compound & space group & method & result \\
\hline
AlGa$_{3}$NAs$_{3}$ & #6 & r2SCAN & cell volume V (Z = 1) 154.7 Å³ \\
Mg$_{10}$TlIn & #5 & PET-MAD-S 1.6 (machine-learned potential) & unit cell volume (Z = 2) 544.5 Å³ \\
AcInTeO$_{6}$ & #163 & r2SCAN & unit cell volume (Z = 2) 271.8 Å³ \\
VMnRu$_{2}$ & #123 & HSE06 & unit cell volume 54.05 Å³; number of formula units Z 1; volume per atom 13.51 Å³ \\